DFT results

[PET-OMat-S (machine-learned potential)] orthorhombic Ag1 Au1 Br2 Cu1 I2 [Aem2, no. 39]: unit cell volume (28 atoms) = 906.1 Å³
[HSE06] pyrite-type GeN2: unit cell volume = 101.0 Å³, number of atoms in the cell = 12
[rigid-ion Morse (force field)] Zn2TiGeO6 [R3]: conventional cell volume (hexagonal axes) = 293.3 Å³, number of atoms in the cell = 30, volume per atom = 9.776 Å³
[r2SCAN+rVV10] trigonal cobalt nickel silicide Co2NiSi3 [P-3m1, no. 164]: unit-cell volume (Z = 1) = 62.60 Å³
[r2SCAN] tetragonal Cd-Nb-Ir compound CdNbIr2 [P4/mmm, no. 123]: unit-cell volume (Z = 1) = 65.76 Å³
[r2SCAN] tetragonal calcium hafnium nitride CaHfN2 [I41/amd, no. 141]: cell volume V (Z = 4) = 205.8 Å³
[PBE+U] BeFe5O8 [F-43m]: volume of the unit cell = 571.8 Å³, number of formula units Z = 4, volume per atom = 10.21 Å³
[r2SCAN+rVV10] tetragonal Cr1 N5 P2 [P4/nmm, no. 129]: unit cell volume = 183.7 Å³, number of atoms in the cell = 16
[r2SCAN] cubic V-Mo compound VMo [Pm-3m, no. 221]: unit cell volume = 28.56 Å³, number of formula units Z = 1
[r2SCAN] orthorhombic barium tin oxide Ba3SnO [Cmcm, no. 63]: conventional cell volume (Z = 4) = 665.8 Å³
[PET-OMAD-S+D3(BJ) (machine-learned potential)] monoclinic Cl2 N2 Ti1 Zr1 [P2/m, no. 10]: unit-cell volume = 181.9 Å³, number of formula units Z = 2
[PBEsol] LaAuAl [C2/m]: unit cell volume (Z = 4) = 292.0 Å³, volume per atom = 24.34 Å³
[r2SCAN+rVV10] monoclinic rubidium lead magnesium bromide Rb2PbMgBr6 [P21/c, no. 14]: volume of the conventional unit cell = 664.8 Å³, number of formula units Z = 2, volume per atom = 33.24 Å³
[r2SCAN+D3(BJ)-ATM] rhombohedral lithium tantalum selenide LiTaSe3 [R3c, no. 161]: volume of the unit cell (hexagonal axes, Z = 6) = 651.0 Å³
[PBE] cubic As1 Li4 P3 Zn4 [P-43m, no. 215]: volume of the conventional unit cell = 195.3 Å³, number of atoms in the cell = 12, volume per atom = 16.27 Å³
[r2SCAN+rVV10] tetragonal Cr1 F1 O1 [P42/mmc, no. 131]: unit cell volume = 140.2 Å³, number of formula units Z = 4
[MEAM (force field)] PdAl3 [Pnma] (remark: doubtful: it relaxed to a cell whose proportions differ from the given one's by over 8%): cell volume V (Z = 4) = 244.8 Å³, volume per atom = 15.30 Å³
[PBEsol] monoclinic Cd4 Se1 Te3 [Cm, no. 8]: unit cell volume = 517.7 Å³, number of formula units Z = 2
[r2SCAN] Sc14ThN15 [I4/m]: conventional cell volume = 711.6 Å³, number of atoms in the cell = 60
[PBEsol] hexagonal W-Nb-Co compound WNbCo6 [P-6m2, no. 187] (remark: doubtful): unit cell volume (Z = 1) = 90.33 Å³
[PBEsol] BaCdAsF [P4/nmm]: cell volume (Z = 2) = 181.5 Å³
[optB88-vdW] cubic Nb-W-Al compound NbW2Al [Fm-3m, no. 225]: volume of the conventional unit cell (16 atoms) = 262.0 Å³
[r2SCAN] monoclinic B1 N3 Ti6 [P21/m, no. 11]: unit cell volume = 227.8 Å³, number of formula units Z = 2
[r2SCAN0] tetragonal As4 Ge1 Hg2 Si1 [I-4, no. 82]: unit cell volume = 385.1 Å³, number of formula units Z = 2